1. Mg6Ir2Cu [P-3m1]: r²SCAN energy above hull 61 meV/atom, cohesive energy 3.41 eV/atom, states at Fermi level 0.41 per eV per atom, unenhanced Sommerfeld coefficient 8.55 mJ/(mol K²), density 6.66 g/cm³, formation energy with spin-orbit coupling -0.246 eV/atom
2. O6RaSnW [Pnma]: PET-MAD, harmonic, on a structure that the potential relaxed and DFT didn't ratio of the lowest phonon gap's upper edge to its lower (1 if there is no gap) by a learned potential 1.04, zero-point energy by a learned potential 62.3 meV per atom, vibrational entropy at 298 K by a learned potential 219.6 J/(mol K)
3. inverse perovskite InNTi3: PBEsol+DMFT electronic heat capacity coefficient γ 14.810 mJ/(mol K²)
4. B2Fe5SiTa2 [P4/mbm]: r²SCAN energy above hull 96 meV/atom, cohesive energy 5.98 eV/atom, states at Fermi level 0.29 per eV per atom, unenhanced Sommerfeld coefficient 6.9 mJ/(mol K²), density 10.95 g/cm³, formation energy with spin-orbit coupling -0.355 eV/atom
5. BaCaMo2O8 [I-4]: PET-OMAD-S (machine-learned potential) mean linear thermal expansion coefficient at 300 K 16.85 10⁻⁶/K, mean Grüneisen parameter at 300 K 1.561, heat capacity at constant pressure at 300 K 237.6 J/(mol K), entropy at 298.15 K 285.0 J/(mol K)
6. AgGaSe2 [P42/m]: PBEsol lowest optical phonon at the zone centre (negative if imaginary) 37.07 cm⁻¹, mean linear thermal expansion coefficient at 300 K -6.630 10⁻⁶/K, thermal expansion coefficient across the c axis at 300 K -5.218 10⁻⁶/K, thermal expansion coefficient along the c axis at 300 K -9.452 10⁻⁶/K, mean Grüneisen parameter at 300 K -0.104, heat capacity at constant pressure at 300 K 95.24 J/(mol K); vs observed: AgGaSe2 (I-42d): linear thermal expansion coefficient 7.1 10⁻⁶/K (300 K), linear thermal expansion coefficient -15 10⁻⁶/K (single crystal, along c); AgGaSe2 (chalcopyrite, I-42d): linear thermal expansion coefficient 6.5 10⁻⁶/K (301 K, average over axes, X-ray powder diffraction)
7. BaLaO5Ti2 [P4/mmm]: PBEsol+DMFT electronic heat capacity coefficient γ 12.438 mJ/(mol K²)
8. Hf6ZrTiO2 [P4/mmm]: PBEsol+DMFT electronic heat capacity coefficient γ 18.52 mJ/(mol K²)
9. V4In2CN [P-3m1], (10-10) surface, 5.2 Å film: PBEsol+DMFT electronic heat capacity coefficient γ 46.144 mJ/(mol K²)
10. HgBeTe2 [I-42d]: r2SCAN, harmonic, at constant volume harmonic heat capacity at 298 K by r2SCAN 91.2 J/(mol K)
11. NbS4W [P-6m2]: PBEsol+DMFT electronic heat capacity coefficient γ 6.924 mJ/(mol K²)
12. Ga4O10Sc3 [R-3m]: a learned potential, harmonic, at constant volume, without any electrons' part, on a structure that the potential relaxed and DFT didn't harmonic heat capacity at 298 K by a learned potential 325 J/(mol K)